formula  symmetry  method  energy at which direct absorption first reaches 1 per micrometre [eV]  calculated absorption onset energy minus bandgap [eV]  energy at which direct absorption first reaches 10 per micrometre [eV]  α at 589 nm (direct transitions only) [per μm]  photovoltaic efficiency limit of a 0.5 μm film from direct optical transitions [%]
AsCl₃  P2₁2₁2₁, #19  r2SCAN+rVV10 shifted to the HSE06 gap  5.26  0.37  5.32  0.00  0.0
Na₂NHSO₃  Pccn, #56  r2SCAN shifted to the HSE06 gap  5.91  0.35  8.35  0.00  0.0
BaBiMgF₇  P2₁/c, #14  r2SCAN shifted to the HSE06 gap + spin-orbit coupling  5.94  0.02  5.96  0.00  0.0
LaIO₅  C2/c, #15  r2SCAN shifted to the HSE06 gap  4.08  1.05  4.74  0.00  0.1